First-principles data

| Formula | Space group | Theory | Remark | Magnetic moment per atom [Bohr magnetons per atom] |
|---|---|---|---|---|
| Ba₂Mg₄PtZn₃ | #99 | r²SCAN | - | 0.00 |
| Ru3Nb3Te8 | R3 | r2SCAN+rVV10 | the magnetic order is undecided | 0.00 |